Simulation summary

1. Ba2H3Br in P-3m1: WC unit cell volume 124.9 Å³, number of atoms in the cell 6, volume per atom 20.82 Å³
2. W2Co in P42/mnm: r2SCAN unit-cell volume (30 atoms) 423.6 Å³
3. Mg3GeO5 in P63/mmc: r2SCAN unit cell volume 182.5 Å³, number of formula units Z 2
4. Ga2N in C2221: r2SCAN volume of the conventional unit cell 2203 Å³, number of atoms in the cell 156
5. Ca8Y7Bi8SnSe32 in C2/m: HSEsol cell volume V (112 atoms) 3136 Å³
6. ZrCl4 in P2/c: r²SCAN+D4 unit cell volume 282.8 Å³, number of atoms in the cell 10
7. Au4Al in I4/m: r2SCAN cell volume (10 atoms) 169.9 Å³
8. AgInGe2O6 in R-3: PBEsol unit cell volume (hexagonal axes) 410.3 Å³, number of formula units Z 3
9. Ni3ZnAl2 in P4/mmm: PBEsol unit-cell volume (Z = 1) 70.08 Å³
10. Ge2SSe in I-42d: r²SCAN+rVV10 conventional cell volume 395.1 Å³, number of formula units Z 4, volume per atom 24.70 Å³
11. Nb in Im-3m: PBEsol unit cell volume (2 atoms) 34.94 Å³
12. YZn3 in Pnma: r2SCAN unit cell volume (16 atoms) 288.6 Å³
13. Cu2AuCl3 in P-3m1: PBE conventional cell volume 111.6 Å³, number of formula units Z 1, volume per atom 18.60 Å³
14. Sr2HfTiO6 in I4/m: PET-OMAD-S+D3(BJ) (machine-learned potential) unit cell volume 246.6 Å³, number of formula units Z 2, volume per atom 12.33 Å³
15. Mg3S2Te in P3m1: LDA cell volume V 150.5 Å³, number of atoms in the cell 6
16. SrScCuTe3 in P21/m: PBEsol volume of the conventional unit cell 332.0 Å³, number of formula units Z 2
17. InAlNbTe5 in P-1: r²SCAN+rVV10 cell volume V 510.6 Å³, number of formula units Z 2, volume per atom 31.91 Å³
18. K2AgSbCl6 in Fm-3m: revPBE+D3(BJ) conventional cell volume 1201 Å³, number of formula units Z 4, volume per atom 30.02 Å³
19. BaLa5Te8 in I-4: r²SCAN+rVV10 conventional cell volume (28 atoms) 929.3 Å³, volume per atom 33.19 Å³
20. RuPt5 in C2/m: r2SCAN volume of the unit cell 180.6 Å³, number of formula units Z 2
21. B4Al3NP6 in R3m: SevenNet-0 (machine-learned potential) volume of the unit cell (hexagonal axes, 42 atoms) 579.2 Å³, volume per atom 13.79 Å³
22. Bi7SbS12 in Pm: rev-vdW-DF2 unit cell volume 497.6 Å³, number of formula units Z 1
23. In5N2As3 in Imm2: PBEsol unit cell volume (20 atoms) 443.4 Å³, volume per atom 22.17 Å³
24. Pb15ZnS32 in C2: HSE06 cell volume V 2283 Å³, number of atoms in the cell 96
25. CaSn2S3 in P-3m1: r2SCAN cell volume V 146.8 Å³, number of atoms in the cell 6
26. Sc6WN8 in Fmm2: r2SCAN conventional cell volume 710.4 Å³, number of formula units Z 4
27. Cu3AgGe2S4Te2 in P1: SG4 cell volume 253.9 Å³, number of formula units Z 1
28. HfSiN2O in Cc: MACE-MPA-0 (machine-learned potential) unit cell volume 304.0 Å³, number of atoms in the cell 20
29. MgPd5Al4 in P4/mmm: PET-OMAD-S (machine-learned potential) unit cell volume (10 atoms) 144.1 Å³
30. Ta3V7Si6 in Cm: PBEsol conventional cell volume (Z = 2) 434.9 Å³
31. Cs2MnHF5 in I4mm: PBE unit cell volume 385.8 Å³, number of formula units Z 2, volume per atom 21.43 Å³
32. NaH2OCl in Cmcm: PBE unit-cell volume 585.3 Å³, number of formula units Z 8